Computed values

Crystal & Space group & Functional & Width of the energy range where the principal components of Re ε differ in sign [eV] & Average interband dielectric loss factor ε″ over the 800–2500 nm band \\
\hline
Hf6RhSe2 & P-62m & DFT-r2SCAN & 0.00 & 40 \\